First-principles data

MACE-MPA-0 (machine-learned potential) predicts that CdZnAsH [R-3m] has an elastic constant C11 of 54.51 GPa, an elastic constant C12 of 54.47 GPa, an elastic constant C13 of 43.69 GPa, an elastic constant C33 of 78.53 GPa and an elastic constant C44 of -4.86 GPa.

SevenNet-0 (machine-learned potential) predicts that Na2SeI4 [I4/mmm, No. 139] has an elastic constant C11 of 30.23 GPa, an elastic constant C12 of 9.32 GPa, an elastic constant C13 of 3.63 GPa, an elastic constant C33 of 23.29 GPa and an elastic constant C44 of -0.60 GPa.

DFT-PBEsol predicts that V2O [P-3m1] (remark: doubtful: the cell is unstable against strain in DFT) has an elastic constant C11 of 324.3 GPa, an elastic constant C12 of 227.4 GPa, an elastic constant C13 of 173.9 GPa, an elastic constant C33 of 468.1 GPa and an elastic constant C44 of -334.8 GPa.